First-principles data

compound	space group	case	theory	result
tetragonal MgInAl	#129	(1 0 0) face, 6.2-Å-thick slab	DFT-PBEsol	surface energy γ 0.65 J/m^2
Ta2MoWC2	P3m1	-	MS-B86bl	volume 13.1 Å^3/atom
orthorhombic PdSe₂F	#20	-	DFT-r2SCAN	average DOS within approximately ±0.2 eV of the Fermi level 0.484 states/eV per atom
orthorhombic Ba₃SiI₂	#70	-	r²SCAN+rVV10	principal EFG component V_zz at the Si site 0.49 ×10²¹ V/m²; Si quadrupolar asymmetry parameter η_Q 0.10
cubic BaSi₂	-	+2% equibiaxial strain in (111), other strain components zero	DFT (LDA)	lowest zone-center optical phonon frequency (negative if imaginary) 50.65 cm-1
monoclinic Rb₂Pa₂NpSe₆	#12	-	r²SCAN+rVV10	per-atom electron population of the occupied Rb(4p) states 6.0; normalized first moment of the occupied Rb 4p projected density of states about the VBM -12.50 eV; per-atom electron population of the occupied Pa(6d) states 2.3; per-atom electron population of the occupied Pa(5f) states 1.9; normalized first moment of the occupied Pa 5f projected density of states about the VBM -1.01 eV; per-atom electron population of the occupied Np(6d) states 1.9
orthorhombic Sc₂SeS₂	#71	-	r²SCAN + spin-orbit coupling	thermopower of the undoped material at 900 K assuming DOS-proportional scattering 86 μV K⁻¹
orthorhombic Ag₆SnTe₄	#42	-	r²SCAN+rVV10	per-axis rms displacement of Ag atoms from equilibrium at 0 K 0.054 Å; per-axis rms displacement of Sn atoms from equilibrium at 0 K 0.050 Å; per-axis rms displacement of Te atoms from equilibrium at 0 K 0.045 Å